First-principles data

r2SCAN+rVV10 run on CsRb2AlSb2 [Ibam] finished: electron DOS mass m_de = 0.21 m₀, electron effective density of states (Nc) at room temperature = 2.4e+18 cm^-3, energy offset of the second conduction band from the first = 0.84 eV, valence-band hole effective mass = 0.86 m₀, effective hole mass for density of states calculations = 1.3 m₀, 300 K effective density of valence-band states N_V = 3.6e+19 cm^-3
r2SCAN+rVV10 run on MgIn2Te4 [P-42m] finished: electron DOS mass m_de = 0.17 m₀, electron effective density of states (Nc) at room temperature = 1.8e+18 cm^-3, energy offset of the second conduction band from the first = 0.00 eV, valence-band hole effective mass = 0.77 m₀, effective hole mass for density of states calculations = 2.1 m₀, 300 K effective density of valence-band states N_V = 7.5e+19 cm^-3
r2SCAN+rVV10 run on monoclinic Rb2PbSnBr6 [P2_1/c] finished: electron DOS mass m_de = 0.53 m₀, electron effective density of states (Nc) at room temperature = 9.6e+18 cm^-3, energy offset of the second conduction band from the first = 0.13 eV, valence-band hole effective mass = 0.29 m₀, effective hole mass for density of states calculations = 0.27 m₀, 300 K effective density of valence-band states N_V = 3.6e+18 cm^-3
r2SCAN run on triclinic Y11Nb3O24 [P1] finished: electron DOS mass m_de = 9.4 m₀, electron effective density of states (Nc) at room temperature = 7.2e+20 cm^-3, energy offset of the second conduction band from the first = 0.07 eV, valence-band hole effective mass = 8.8 m₀, effective hole mass for density of states calculations = 11 m₀, 300 K effective density of valence-band states N_V = 9.6e+20 cm^-3
r2SCAN run on monoclinic SrCuZnF6 [C2] finished: electron DOS mass m_de = 10 m₀, electron effective density of states (Nc) at room temperature = 8.4e+20 cm^-3, separation between the lowest conduction band and the next one of the same spin = 0.00 eV, energy of the opposite-spin conduction band minimum above the CBM = 2.66 eV, effective hole mass for density of states calculations = 22 m₀, 300 K effective density of valence-band states N_V = 2.6e+21 cm^-3
r2SCAN run on monoclinic BiAlO3 [P2_1/c] finished: electron DOS mass m_de = 0.92 m₀, electron effective density of states (Nc) at room temperature = 2.2e+19 cm^-3, energy offset of the second conduction band from the first = 1.00 eV, valence-band hole effective mass = 1.7 m₀, effective hole mass for density of states calculations = 5.0 m₀, 300 K effective density of valence-band states N_V = 2.8e+20 cm^-3
r2SCAN+rVV10 run on trigonal RbTlPaBr6 [P-31c] finished: electron DOS mass m_de = 13 m₀, electron effective density of states (Nc) at room temperature = 1.2e+21 cm^-3, separation between the lowest conduction band and the next one of the same spin = 0.00 eV, energy of the opposite-spin conduction band minimum above the CBM = 0.41 eV, effective hole mass for density of states calculations = 21 m₀, 300 K effective density of valence-band states N_V = 2.4e+21 cm^-3
r2SCAN+rVV10 run on monoclinic NaSrAuSe2 [P2/c] finished: electron DOS mass m_de = 0.77 m₀, electron effective density of states (Nc) at room temperature = 1.7e+19 cm^-3, energy offset of the second conduction band from the first = 0.03 eV, valence-band hole effective mass = 0.74 m₀, effective hole mass for density of states calculations = 0.74 m₀, 300 K effective density of valence-band states N_V = 1.6e+19 cm^-3
r2SCAN run on trigonal TlScSnF6 [P3] finished: electron DOS mass m_de = 1.9 m₀, electron effective density of states (Nc) at room temperature = 6.4e+19 cm^-3, energy offset of the second conduction band from the first = 0.49 eV, valence-band hole effective mass = 4.0 m₀, effective hole mass for density of states calculations = 6.0 m₀, 300 K effective density of valence-band states N_V = 3.7e+20 cm^-3
r2SCAN+U run on orthorhombic perovskite CeLuO3 finished: electron DOS mass m_de = 6.6 m₀, electron effective density of states (Nc) at room temperature = 4.3e+20 cm^-3, separation between the lowest conduction band and the next one of the same spin = 0.00 eV, energy of the opposite-spin conduction band minimum above the CBM = 0.58 eV, effective hole mass for density of states calculations = 35 m₀, 300 K effective density of valence-band states N_V = 5.1e+21 cm^-3
r2SCAN run on orthorhombic CsCaZrF7 [Cmcm] finished: electron DOS mass m_de = 7.1 m₀, electron effective density of states (Nc) at room temperature = 4.8e+20 cm^-3, energy offset of the second conduction band from the first = 0.01 eV, valence-band hole effective mass = 15 m₀, effective hole mass for density of states calculations = 18 m₀, 300 K effective density of valence-band states N_V = 1.9e+21 cm^-3
r2SCAN run on BiCd4O(BO3)3 [Cm] finished: electron DOS mass m_de = 1.1 m₀, electron effective density of states (Nc) at room temperature = 3e+19 cm^-3, energy offset of the second conduction band from the first = 0.92 eV, valence-band hole effective mass = 3.8 m₀, effective hole mass for density of states calculations = 5.9 m₀, 300 K effective density of valence-band states N_V = 3.6e+20 cm^-3
r2SCAN+rVV10 run on triclinic C16H15Cl2NO2S [P-1] finished: electron DOS mass m_de = 6.0 m₀, electron effective density of states (Nc) at room temperature = 3.7e+20 cm^-3, energy offset of the second conduction band from the first = 0.00 eV, effective hole mass for density of states calculations = 16 m₀, 300 K effective density of valence-band states N_V = 1.6e+21 cm^-3, ΔE(VB1–VB2) = 0.00 eV
r2SCAN+rVV10 run on orthorhombic MgInCl3 [Pnma] finished: electron DOS mass m_de = 1.5 m₀, electron effective density of states (Nc) at room temperature = 4.7e+19 cm^-3, energy offset of the second conduction band from the first = 0.00 eV, valence-band hole effective mass = 1.3 m₀, effective hole mass for density of states calculations = 3.3 m₀, 300 K effective density of valence-band states N_V = 1.5e+20 cm^-3
r2SCAN+U run on tetragonal BaLuCuFeO5 [P4mm] finished: electron DOS mass m_de = 2.3 m₀, electron effective density of states (Nc) at room temperature = 8.9e+19 cm^-3, separation between the lowest conduction band and the next one of the same spin = 1.67 eV, valence-band hole effective mass = 0.57 m₀, effective hole mass for density of states calculations = 2.6 m₀, 300 K effective density of valence-band states N_V = 1e+20 cm^-3
r2SCAN+rVV10 run on Ba2AtBr3 [P-4m2] finished: electron DOS mass m_de = 0.41 m₀, electron effective density of states (Nc) at room temperature = 6.6e+18 cm^-3, energy offset of the second conduction band from the first = 0.00 eV, valence-band hole effective mass = 1.0 m₀, effective hole mass for density of states calculations = 3.9 m₀, 300 K effective density of valence-band states N_V = 1.9e+20 cm^-3
r2SCAN+U run on rhombohedral MgMn4O8 [R-3m] finished: electron DOS mass m_de = 2.8 m₀, electron effective density of states (Nc) at room temperature = 1.2e+20 cm^-3, separation between the lowest conduction band and the next one of the same spin = 0.01 eV, energy of the opposite-spin conduction band minimum above the CBM = 0.52 eV, valence-band hole effective mass = 2.7 m₀, effective hole mass for density of states calculations = 4.7 m₀
r2SCAN+rVV10 run on trigonal CsHgAsCl6 [P312] finished: electron DOS mass m_de = 1.3 m₀, electron effective density of states (Nc) at room temperature = 3.7e+19 cm^-3, energy offset of the second conduction band from the first = 0.79 eV, valence-band hole effective mass = 13 m₀, effective hole mass for density of states calculations = 10 m₀, 300 K effective density of valence-band states N_V = 8.4e+20 cm^-3
r2SCAN+rVV10 run on monoclinic Na2Ag2HgCl6 [C2/m] finished: electron DOS mass m_de = 0.52 m₀, electron effective density of states (Nc) at room temperature = 9.5e+18 cm^-3, energy offset of the second conduction band from the first = 2.49 eV, valence-band hole effective mass = 2.3 m₀, effective hole mass for density of states calculations = 4.1 m₀, 300 K effective density of valence-band states N_V = 2.1e+20 cm^-3
r2SCAN+rVV10 run on triclinic C14H28N2O6 [P-1] finished: electron DOS mass m_de = 17 m₀, electron effective density of states (Nc) at room temperature = 1.8e+21 cm^-3, energy offset of the second conduction band from the first = 0.12 eV, valence-band hole effective mass = 5.1 m₀, effective hole mass for density of states calculations = 8.3 m₀, 300 K effective density of valence-band states N_V = 6e+20 cm^-3
r2SCAN+rVV10 run on trigonal CsHgAl2I8 [P-3] finished: electron DOS mass m_de = 3.5 m₀, electron effective density of states (Nc) at room temperature = 1.6e+20 cm^-3, separation between the lowest conduction band and the next one of the same spin = 2.40 eV, valence-band hole effective mass = 3.2 m₀, effective hole mass for density of states calculations = 6.3 m₀, 300 K effective density of valence-band states N_V = 4e+20 cm^-3
r2SCAN+rVV10 run on Sr3AsN [Imma] finished: electron DOS mass m_de = 0.51 m₀, electron effective density of states (Nc) at room temperature = 9.1e+18 cm^-3, energy offset of the second conduction band from the first = 0.00 eV, valence-band hole effective mass = 0.80 m₀, effective hole mass for density of states calculations = 0.91 m₀, 300 K effective density of valence-band states N_V = 2.2e+19 cm^-3
r2SCAN+rVV10 run on monoclinic Ba2CaSnS4 [P2/m] finished: electron DOS mass m_de = 0.73 m₀, electron effective density of states (Nc) at room temperature = 1.6e+19 cm^-3, energy offset of the second conduction band from the first = 0.00 eV, valence-band hole effective mass = 0.67 m₀, effective hole mass for density of states calculations = 0.76 m₀, 300 K effective density of valence-band states N_V = 1.7e+19 cm^-3
r2SCAN run on hexagonal rubidium hexafluorogermanate [P6_3mc] finished: electron DOS mass m_de = 0.61 m₀, electron effective density of states (Nc) at room temperature = 1.2e+19 cm^-3, energy offset of the second conduction band from the first = 0.99 eV, valence-band hole effective mass = 29 m₀, effective hole mass for density of states calculations = 30 m₀, 300 K effective density of valence-band states N_V = 4.2e+21 cm^-3
r2SCAN+rVV10 run on tetragonal LiIn2AsSe2 [I-4m2] finished: electron DOS mass m_de = 0.12 m₀, electron effective density of states (Nc) at room temperature = 1e+18 cm^-3, energy offset of the second conduction band from the first = 1.72 eV, valence-band hole effective mass = 0.63 m₀, effective hole mass for density of states calculations = 1.5 m₀, 300 K effective density of valence-band states N_V = 4.7e+19 cm^-3
r2SCAN run on rhombohedral BaHg(SeO4)2 [R-3] finished: electron DOS mass m_de = 0.50 m₀, electron effective density of states (Nc) at room temperature = 8.8e+18 cm^-3, energy offset of the second conduction band from the first = 2.34 eV, valence-band hole effective mass = 3.5 m₀, effective hole mass for density of states calculations = 7.6 m₀, 300 K effective density of valence-band states N_V = 5.2e+20 cm^-3
r2SCAN run on monoclinic CuNb13O33 [C2/m] finished: electron DOS mass m_de = 1.7 m₀, electron effective density of states (Nc) at room temperature = 5.4e+19 cm^-3, energy offset of the second conduction band from the first = 0.13 eV, valence-band hole effective mass = 5.2 m₀, effective hole mass for density of states calculations = 5.2 m₀, 300 K effective density of valence-band states N_V = 2.9e+20 cm^-3
r2SCAN+U run on cubic Cs2NiF6 (cesium hexafluoronickelate(IV)) [Fm-3m] finished: electron DOS mass m_de = 13 m₀, electron effective density of states (Nc) at room temperature = 1.2e+21 cm^-3, energy offset of the second conduction band from the first = 0.02 eV, valence-band hole effective mass = 9.0 m₀, effective hole mass for density of states calculations = 16 m₀, 300 K effective density of valence-band states N_V = 1.6e+21 cm^-3
r2SCAN+rVV10 run on triclinic C15H10BrFO2S [P-1] finished: electron DOS mass m_de = 3.2 m₀, electron effective density of states (Nc) at room temperature = 1.5e+20 cm^-3, energy offset of the second conduction band from the first = 0.19 eV, valence-band hole effective mass = 6.3 m₀, effective hole mass for density of states calculations = 6.4 m₀, 300 K effective density of valence-band states N_V = 4e+20 cm^-3
r2SCAN+U run on trigonal AgCoScF6 [P-31c] finished: electron DOS mass m_de = 0.48 m₀, electron effective density of states (Nc) at room temperature = 8.3e+18 cm^-3, separation between the lowest conduction band and the next one of the same spin = 1.04 eV, energy of the opposite-spin conduction band minimum above the CBM = 0.12 eV, valence-band hole effective mass = 9.7 m₀, effective hole mass for density of states calculations = 11 m₀
r2SCAN run on monoclinic MnAlPa2O8 [C2/m] finished: electron DOS mass m_de = 5.4 m₀, electron effective density of states (Nc) at room temperature = 3.1e+20 cm^-3, separation between the lowest conduction band and the next one of the same spin = 0.75 eV, valence-band hole effective mass = 1.4 m₀, effective hole mass for density of states calculations = 2.5 m₀, 300 K effective density of valence-band states N_V = 1e+20 cm^-3
r2SCAN+U+rVV10 run on monoclinic TlPbMnBr5 [C2/c] finished: electron DOS mass m_de = 1.7 m₀, electron effective density of states (Nc) at room temperature = 5.7e+19 cm^-3, separation between the lowest conduction band and the next one of the same spin = 0.13 eV, valence-band hole effective mass = 2.9 m₀, effective hole mass for density of states calculations = 5.8 m₀, 300 K effective density of valence-band states N_V = 3.5e+20 cm^-3